First-principles data

tetragonal LaPt$_{2}$In$_{2}$B (P4/mmm) by PBEsol => conventional cell volume (6 atoms) 115.4 Å³, volume per atom 19.24 Å³
CuAl2B6 (C2/m) by PBEsol => conventional cell volume 151.5 Å³, number of formula units Z 2